DFT results

r2SCAN + spin-orbit coupling predicts that TiFe (Pm-3m) (remark: The undoped crystal's own electrons and holes change the coefficient by 10 μV/K or more up to 10²¹ per cm³ at 300 K, up to 10²¹ at 600 K and up to 10²¹ at 900 K, and the second set's often at heavier doping and lower temperature too. Those values hang on the overlap, and on giving electrons and holes the same relaxation time. HSE06 gives these bands no gap) has a undoped Seebeck coefficient with scattering by density of states (300 K) of 6 μV/K, a undoped Seebeck coefficient with scattering by density of states (600 K) of 11 μV/K and a undoped Seebeck coefficient with scattering by density of states (900 K) of 18 μV/K.
HSE06 + spin-orbit coupling predicts that cubic SnPb3Te4 (Pm-3m) has a undoped Seebeck coefficient with scattering by density of states (300 K) of -32 μV/K, a undoped Seebeck coefficient with scattering by density of states (600 K) of -16 μV/K and a undoped Seebeck coefficient with scattering by density of states (900 K) of -19 μV/K.
r2SCAN + spin-orbit coupling predicts that orthorhombic CdAg2GeTe2Se2 (Fmm2) (remark: The undoped crystal's own electrons and holes change the coefficient by 10 μV/K or more up to 10¹⁹ per cm³ at 300 K, up to 10²⁰ at 600 K and up to 10²⁰ at 900 K, and the second set's often at heavier doping and lower temperature too. Those values, of which some even have their sign reversed, hang on the gap, and on giving electrons and holes the same relaxation time. r2SCAN usually makes a gap too narrow. HSE06 gives these bands a gap of 0.41 eV) has a undoped Seebeck coefficient with scattering by density of states (300 K) of -82 μV/K, a undoped Seebeck coefficient with scattering by density of states (600 K) of -46 μV/K and a undoped Seebeck coefficient with scattering by density of states (900 K) of -28 μV/K.
r2SCAN + spin-orbit coupling predicts that rhombohedral Ag3Y3TeS8 (R-3m) has a undoped Seebeck coefficient with scattering by density of states (900 K) of -418 μV/K.
r2SCAN + spin-orbit coupling predicts that monoclinic Bi2AgS3Cl (P2_1/m) (remark: The undoped crystal's own electrons and holes change the coefficient by 10 μV/K or more up to 10¹⁸ per cm³ at 600 K and up to 10¹⁹ at 900 K, and the second set's often at heavier doping and lower temperature too. Those values hang on the gap, and on giving electrons and holes the same relaxation time. r2SCAN usually makes a gap too narrow. HSE06 gives these bands a gap of 1.16 eV) has a undoped Seebeck coefficient with scattering by density of states (600 K) of -550 μV/K and a undoped Seebeck coefficient with scattering by density of states (900 K) of -323 μV/K.
HSE06 + spin-orbit coupling gives monoclinic RuPSe (P2_1/c) a undoped Seebeck coefficient with scattering by density of states (600 K) of 526 μV/K and a undoped Seebeck coefficient with scattering by density of states (900 K) of 360 μV/K.
r2SCAN + spin-orbit coupling gives cubic Sn2Ag3Si3P6 (I-43m) (remark: The undoped crystal's own electrons and holes change the coefficient by 10 μV/K or more up to 10¹⁸ per cm³ at 300 K, up to 10¹⁹ at 600 K and up to 10²⁰ at 900 K, and the second set's often at heavier doping and lower temperature too. Those values, of which some even have their sign reversed, hang on the gap, and on giving electrons and holes the same relaxation time. r2SCAN usually makes a gap too narrow. HSE06 gives these bands a gap of 0.49 eV) a undoped Seebeck coefficient with scattering by density of states (300 K) of -524 μV/K, a undoped Seebeck coefficient with scattering by density of states (600 K) of -186 μV/K and a undoped Seebeck coefficient with scattering by density of states (900 K) of -39 μV/K.
r2SCAN + spin-orbit coupling gives monoclinic Se2S (P2_1) a undoped Seebeck coefficient with scattering by density of states (900 K) of 363 μV/K.
r2SCAN + spin-orbit coupling gives monoclinic Ni4Ti2ZrAs4 (Pm) (remark: The undoped crystal's own electrons and holes change the coefficient by 10 μV/K or more up to 10²¹ per cm³ at 300 K, up to 10²¹ at 600 K and up to 10²¹ at 900 K, and the second set's often at heavier doping and lower temperature too. Those values, of which some even have their sign reversed, hang on the overlap, and on giving electrons and holes the same relaxation time. r2SCAN can close a real gap. HSE06 gives these bands no gap) a undoped Seebeck coefficient with scattering by density of states (300 K) of 44 μV/K, a undoped Seebeck coefficient with scattering by density of states (600 K) of 47 μV/K and a undoped Seebeck coefficient with scattering by density of states (900 K) of 40 μV/K.
r2SCAN + spin-orbit coupling gives rhombohedral gallium telluride (GaTe) (R-3m) (remark: The undoped crystal's own electrons and holes change the coefficient by 10 μV/K or more up to 10¹⁸ per cm³ at 600 K and up to 10¹⁹ at 900 K, and the second set's often at heavier doping and lower temperature too. Those values, of which some even have their sign reversed, hang on the gap, and on giving electrons and holes the same relaxation time. r2SCAN usually makes a gap too narrow. HSE06 gives these bands a gap of 0.69 eV) a undoped Seebeck coefficient with scattering by density of states (300 K) of 288 μV/K, a undoped Seebeck coefficient with scattering by density of states (600 K) of 115 μV/K and a undoped Seebeck coefficient with scattering by density of states (900 K) of 57 μV/K.
r2SCAN + spin-orbit coupling predicts that Hf2FePdSb2 (I-42d) (remark: The undoped crystal's own electrons and holes change the coefficient by 10 μV/K or more up to 10¹⁹ per cm³ at 900 K, and the second set's often at heavier doping and lower temperature too. Those values hang on the gap, and on giving electrons and holes the same relaxation time. HSE06 gives these bands a gap of 1.20 eV) has a undoped Seebeck coefficient with scattering by density of states (600 K) of -682 μV/K and a undoped Seebeck coefficient with scattering by density of states (900 K) of -462 μV/K.
r2SCAN + spin-orbit coupling gives monoclinic Y4Te3Se4 (C2/m) a undoped Seebeck coefficient with scattering by density of states (900 K) of -530 μV/K.
HSE06 + spin-orbit coupling predicts that CuSi2P3 (Cc) has a undoped Seebeck coefficient with scattering by density of states (600 K) of -500 μV/K and a undoped Seebeck coefficient with scattering by density of states (900 K) of -281 μV/K.
r2SCAN + spin-orbit coupling gives orthorhombic Hg4Se3S (Pmn2_1) (remark: The undoped crystal's own electrons and holes change the coefficient by 10 μV/K or more up to 10¹⁹ per cm³ at 300 K, up to 10²⁰ at 600 K and up to 10²⁰ at 900 K, and the second set's often at heavier doping and lower temperature too. Those values, of which some even have their sign reversed, hang on the gap, and on giving electrons and holes the same relaxation time. r2SCAN usually makes a gap too narrow. HSE06 gives these bands a gap of 0.01 eV) a undoped Seebeck coefficient with scattering by density of states (300 K) of -100 μV/K, a undoped Seebeck coefficient with scattering by density of states (600 K) of -76 μV/K and a undoped Seebeck coefficient with scattering by density of states (900 K) of -65 μV/K.
r2SCAN + spin-orbit coupling predicts that LaInSe2 (Amm2) (remark: The undoped crystal's own electrons and holes change the coefficient by 10 μV/K or more up to 10¹⁸ per cm³ at 300 K, up to 10¹⁹ at 600 K and up to 10²⁰ at 900 K, and the second set's often at heavier doping and lower temperature too. Those values hang on the gap, and on giving electrons and holes the same relaxation time. r2SCAN usually makes a gap too narrow. HSE06 gives these bands a gap of 0.32 eV) has a undoped Seebeck coefficient with scattering by density of states (300 K) of 308 μV/K, a undoped Seebeck coefficient with scattering by density of states (600 K) of 188 μV/K and a undoped Seebeck coefficient with scattering by density of states (900 K) of 143 μV/K.
r2SCAN + spin-orbit coupling predicts that tetragonal CuZrGeAs (P4/nmm) (remark: The undoped crystal's own electrons and holes change the coefficient by 10 μV/K or more up to 10²¹ per cm³ at 300 K, up to 10²¹ at 600 K and up to 10²¹ at 900 K, and the second set's often at heavier doping and lower temperature too. Those values, of which some even have their sign reversed, hang on the overlap, and on giving electrons and holes the same relaxation time. r2SCAN can close a real gap) has a undoped Seebeck coefficient with scattering by density of states (900 K) of 9 μV/K.
r2SCAN + spin-orbit coupling predicts that orthorhombic CoHfAs (Pnma) (remark: The undoped crystal's own electrons and holes change the coefficient by 10 μV/K or more up to 10²¹ per cm³ at 300 K, up to 10²¹ at 600 K and up to 10²¹ at 900 K, and the second set's often at heavier doping and lower temperature too. Those values, of which some even have their sign reversed, hang on the overlap, and on giving electrons and holes the same relaxation time. r2SCAN can close a real gap. HSE06 gives these bands no gap) has a undoped Seebeck coefficient with scattering by density of states (300 K) of -30 μV/K, a undoped Seebeck coefficient with scattering by density of states (600 K) of -46 μV/K and a undoped Seebeck coefficient with scattering by density of states (900 K) of -40 μV/K.
HSE06 + spin-orbit coupling gives triclinic In4Cu3AgTe8 (P1) a undoped Seebeck coefficient with scattering by density of states (600 K) of -626 μV/K and a undoped Seebeck coefficient with scattering by density of states (900 K) of -415 μV/K.
HSE06 + spin-orbit coupling gives monoclinic Al2GaSb3 (Cc) a undoped Seebeck coefficient with scattering by density of states (900 K) of 453 μV/K.
r2SCAN + spin-orbit coupling predicts that Sr3Sc2Bi4 (C2/m) (remark: The undoped crystal's own electrons and holes change the coefficient by 10 μV/K or more up to 10¹⁸ per cm³ at 300 K, up to 10²⁰ at 600 K and up to 10²⁰ at 900 K, and the second set's often at heavier doping and lower temperature too. Those values hang on the gap, and on giving electrons and holes the same relaxation time. r2SCAN usually makes a gap too narrow) has a undoped Seebeck coefficient with scattering by density of states (300 K) of 403 μV/K, a undoped Seebeck coefficient with scattering by density of states (600 K) of 225 μV/K and a undoped Seebeck coefficient with scattering by density of states (900 K) of 158 μV/K.
r2SCAN + spin-orbit coupling gives trigonal MgSb4Te7 (P-3m1) (remark: The undoped crystal's own electrons and holes change the coefficient by 10 μV/K or more up to 10¹⁸ per cm³ at 300 K, up to 10¹⁹ at 600 K and up to 10²⁰ at 900 K, and the second set's often at heavier doping and lower temperature too. Those values, of which some even have their sign reversed, hang on the gap, and on giving electrons and holes the same relaxation time. r2SCAN can close a real gap. HSE06 gives these bands a gap of 0.12 eV) a undoped Seebeck coefficient with scattering by density of states (600 K) of -17 μV/K.
HSE06 + spin-orbit coupling predicts that BaSn2S3 (P21/m) has a undoped Seebeck coefficient with scattering by density of states (900 K) of 154 μV/K.
r2SCAN + spin-orbit coupling predicts that monoclinic NbScS4 (C2/m) (remark: The undoped crystal's own electrons and holes change the coefficient by 10 μV/K or more up to 10²⁰ per cm³ at 300 K, up to 10²⁰ at 600 K and up to 10²⁰ at 900 K, and the second set's often at heavier doping and lower temperature too. Those values, of which some even have their sign reversed, hang on the gap, and on giving electrons and holes the same relaxation time. r2SCAN usually makes a gap too narrow. HSE06 gives these bands a gap of 0.32 eV) has a undoped Seebeck coefficient with scattering by density of states (300 K) of -54 μV/K, a undoped Seebeck coefficient with scattering by density of states (600 K) of -32 μV/K and a undoped Seebeck coefficient with scattering by density of states (900 K) of -31 μV/K.
r2SCAN + spin-orbit coupling predicts that orthorhombic scandium(III) sulfide (Sc2S3) (Fddd) has a undoped Seebeck coefficient with scattering by density of states (900 K) of -254 μV/K.
HSE06 + spin-orbit coupling predicts that monoclinic InAsS (P2_1/m) has a undoped Seebeck coefficient with scattering by density of states (300 K) of 76 μV/K.
r2SCAN + spin-orbit coupling predicts that tetragonal BeCu2GeS4 (I-42m) (remark: The undoped crystal's own electrons and holes change the coefficient by 10 μV/K or more up to 10¹⁸ per cm³ at 600 K and up to 10¹⁹ at 900 K, and the second set's often at heavier doping and lower temperature too. Those values, of which some even have their sign reversed, hang on the gap, and on giving electrons and holes the same relaxation time. r2SCAN usually makes a gap too narrow. HSE06 gives these bands a gap of 1.53 eV) has a undoped Seebeck coefficient with scattering by density of states (600 K) of -383 μV/K and a undoped Seebeck coefficient with scattering by density of states (900 K) of -287 μV/K.
r2SCAN + spin-orbit coupling predicts that L21 AlNbRu2 (remark: The undoped crystal's own electrons and holes change the coefficient by 10 μV/K or more up to 10²⁰ per cm³ at 300 K, up to 10²⁰ at 600 K and up to 10²⁰ at 900 K, and the second set's often at heavier doping and lower temperature too. Those values hang on the overlap, and on giving electrons and holes the same relaxation time. HSE06 gives these bands a gap of 0.19 eV) has a undoped Seebeck coefficient with scattering by density of states (300 K) of -6 μV/K, a undoped Seebeck coefficient with scattering by density of states (600 K) of -13 μV/K and a undoped Seebeck coefficient with scattering by density of states (900 K) of -18 μV/K.
r2SCAN + spin-orbit coupling gives tetragonal SnCuSeF (P4/nmm) (remark: The undoped crystal's own electrons and holes change the coefficient by 10 μV/K or more up to 10¹⁸ per cm³ at 600 K and up to 10¹⁹ at 900 K, and the second set's often at heavier doping and lower temperature too. Those values, of which some even have their sign reversed, hang on the gap, and on giving electrons and holes the same relaxation time. r2SCAN usually makes a gap too narrow. HSE06 gives these bands a gap of 1.23 eV) a undoped Seebeck coefficient with scattering by density of states (600 K) of -567 μV/K and a undoped Seebeck coefficient with scattering by density of states (900 K) of -362 μV/K.